Calculated properties

Formula; Symmetry; Theory; Contrast for dense lines and spaces on the mask [%]; Mask-induced best-focus difference between two pitches [nm]
cubic Al1 La3 O1; Pm-3m, #221; Meep, on r2SCAN+rVV10; 93.8; 13.9
tetragonal Co8 Mn1; I4/mmm, #139; Meep, on r2SCAN; 93.6; 10.7